DFT results

AgTaW<sub>2</sub> (Cmm2, No. 35) by PET-OMat-S (machine-learned potential) -> unit cell volume (Z = 2) 135.7 Å³
Lu<sub>2</sub>Si<sub>3</sub>N<sub>4</sub>O<sub>3</sub> (P-42<sub>1</sub>m, No. 113) by GGA-PBE -> unit cell volume (Z = 2) 281.3 Å³
rock-salt indium monotelluride by GGA-PBEsol -> unit cell volume (Z = 4) 233.9 Å³, volume per atom 29.23 Å³
Cd<sub>6</sub>SSe<sub>5</sub> (Cmmm, No. 65) by GGA-PBEsol -> unit cell volume 524.4 Å³, number of atoms in the cell 24, volume per atom 21.85 Å³
InAl<sub>4</sub>N<sub>2</sub>P<sub>3</sub> (R3m, No. 160) by SevenNet-l3i5 (machine-learned potential) -> unit cell volume (hexagonal axes, Z = 3) 521.8 Å³
Ir<sub>8</sub>Ni (I4/mmm, No. 139) by N12 -> unit cell volume (Z = 2) 248.1 Å³
LaHfNO<sub>2</sub> (Pmma, No. 51) by GGA-PBEsol -> unit cell volume (10 atoms) 138.1 Å³
germanium diselenide (P6<sub>2</sub>22, No. 180) by PET-OMat-S (machine-learned potential) -> unit cell volume (Z = 3) 324.3 Å³, volume per atom 36.04 Å³